Computed values

r2SCAN meta-GGA gives Ti2Ni3Sn2 [R3m] a mean Bader basin volume (Ti) of 10.7 Å³, a mean Bader basin volume (Ni) of 14.8 Å³ and a mean Bader basin volume (Sn) of 20.8 Å³.
r2SCAN meta-GGA gives tetragonal NiRh2Cu [I-4m2] a mean Bader basin volume (Ni) of 10.6 Å³, a mean Bader basin volume (Rh) of 14.4 Å³ and a mean Bader basin volume (Cu) of 10.3 Å³.
r2SCAN meta-GGA gives monoclinic K3Na2InO4 [P2_1/c] a mean Bader basin volume (K) of 20.3 Å³, a mean Bader basin volume (Na) of 9.1 Å³, a mean Bader basin volume (In) of 15.6 Å³ and a mean Bader basin volume (O) of 20.5 Å³.
r2SCAN meta-GGA predicts that cubic K3Ca4F12 [Im-3] has a mean Bader basin volume (K) of 19.9 Å³, a mean Bader basin volume (Ca) of 11.7 Å³ and a mean Bader basin volume (F) of 17.7 Å³.
r2SCAN meta-GGA predicts that monoclinic Rb2K6Hg3O [C2/m] has a mean Bader basin volume (Rb) of 48.4 Å³, a mean Bader basin volume (K) of 34.0 Å³, a mean Bader basin volume (Hg) of 77.1 Å³ and a mean Bader basin volume (O) of 22.6 Å³.
r2SCAN+U+rVV10 gives KTlFeBr5 [C2/c] a mean Bader basin volume (K) of 23.1 Å³, a mean Bader basin volume (Tl) of 35.1 Å³, a mean Bader basin volume (Fe) of 12.2 Å³ and a mean Bader basin volume (Br) of 40.3 Å³.
r2SCAN+rVV10 gives triclinic K4NiP2S8 [P-1] a mean Bader basin volume (K) of 21.4 Å³, a mean Bader basin volume (Ni) of 13.9 Å³, a mean Bader basin volume (P) of 10.4 Å³ and a mean Bader basin volume (S) of 31.8 Å³.
r2SCAN+U predicts that triclinic Li2Fe(CO3)(PO4) [P-1] has a mean Bader basin volume (Li) of 3.3 Å³, a mean Bader basin volume (Fe) of 7.7 Å³, a mean Bader basin volume (C) of 3.4 Å³, a mean Bader basin volume (P) of 2.7 Å³ and a mean Bader basin volume (O) of 15.4 Å³.
r2SCAN meta-GGA predicts that BiTaO4 [Pnna] has a mean Bader basin volume (Bi) of 19.6 Å³, a mean Bader basin volume (Ta) of 9.1 Å³ and a mean Bader basin volume (O) of 13.6 Å³.
r2SCAN+rVV10 gives monoclinic C19H13BrO2 [P2_1] a mean Bader basin volume (C) of 10.3 Å³, a mean Bader basin volume (H) of 6.5 Å³, a mean Bader basin volume (O) of 15.7 Å³ and a mean Bader basin volume (Br) of 36.2 Å³.
r2SCAN meta-GGA predicts that cubic EuMgCdTl [F-43m] has a mean Bader basin volume (Eu) of 21.0 Å³, a mean Bader basin volume (Mg) of 9.5 Å³, a mean Bader basin volume (Cd) of 33.5 Å³ and a mean Bader basin volume (Tl) of 38.7 Å³.
r2SCAN meta-GGA predicts that tetragonal Mg4VPd15 [P4/mmm] has a mean Bader basin volume (Mg) of 5.4 Å³, a mean Bader basin volume (V) of 10.0 Å³ and a mean Bader basin volume (Pd) of 18.0 Å³.
r2SCAN+U gives tetragonal CrZrF6 [I4/mmm] a mean Bader basin volume (Cr) of 10.5 Å³, a mean Bader basin volume (Zr) of 9.9 Å³ and a mean Bader basin volume (F) of 16.8 Å³.
r2SCAN meta-GGA gives hexagonal K3TmSi2O7 [P6_3/mcm] a mean Bader basin volume (K) of 19.3 Å³, a mean Bader basin volume (Tm) of 12.5 Å³, a mean Bader basin volume (Si) of 2.8 Å³ and a mean Bader basin volume (O) of 16.7 Å³.
r2SCAN meta-GGA gives SrYMg4 [F-43m] a mean Bader basin volume (Sr) of 22.7 Å³, a mean Bader basin volume (Y) of 27.3 Å³ and a mean Bader basin volume (Mg) of 30.0 Å³.
r2SCAN+rVV10 gives Bi2Cu2InO4Te2 [I4/mmm] a mean Bader basin volume (Bi) of 20.5 Å³, a mean Bader basin volume (Cu) of 13.4 Å³, a mean Bader basin volume (In) of 11.8 Å³, a mean Bader basin volume (O) of 12.8 Å³ and a mean Bader basin volume (Te) of 31.7 Å³.
r2SCAN+rVV10 gives cubic In3Te4 [P-43m] a mean Bader basin volume (In) of 26.5 Å³ and a mean Bader basin volume (Te) of 44.6 Å³.
r2SCAN meta-GGA gives hexagonal ZrPtGa [P-62c] a mean Bader basin volume (Zr) of 13.5 Å³, a mean Bader basin volume (Pt) of 23.9 Å³ and a mean Bader basin volume (Ga) of 15.2 Å³.
r2SCAN meta-GGA gives Mg2CoRh9 [P4/mmm] a mean Bader basin volume (Mg) of 4.9 Å³, a mean Bader basin volume (Co) of 10.1 Å³ and a mean Bader basin volume (Rh) of 16.3 Å³.
r2SCAN meta-GGA gives tetragonal Ni12SiSb3 [P4/mmm] a mean Bader basin volume (Ni) of 11.1 Å³, a mean Bader basin volume (Si) of 11.2 Å³ and a mean Bader basin volume (Sb) of 16.1 Å³.
r2SCAN+rVV10 gives Mg2CdBr6·12H2O [R-3] a mean Bader basin volume (Mg) of 4.6 Å³, a mean Bader basin volume (Cd) of 17.1 Å³, a mean Bader basin volume (O) of 18.2 Å³, a mean Bader basin volume (H) of 2.4 Å³ and a mean Bader basin volume (Br) of 38.1 Å³.
r2SCAN meta-GGA predicts that FeNi3Pd4 [C2/m] has a mean Bader basin volume (Fe) of 10.4 Å³, a mean Bader basin volume (Ni) of 11.1 Å³ and a mean Bader basin volume (Pd) of 15.3 Å³.
r2SCAN meta-GGA gives tetragonal Sc2Mg3Zr [P4/mmm] a mean Bader basin volume (Sc) of 17.8 Å³, a mean Bader basin volume (Mg) of 18.4 Å³ and a mean Bader basin volume (Zr) of 45.8 Å³.
r2SCAN meta-GGA gives monoclinic Ba3RhZn3 [C2/m] a mean Bader basin volume (Ba) of 32.1 Å³, a mean Bader basin volume (Rh) of 27.5 Å³ and a mean Bader basin volume (Zn) of 29.5 Å³.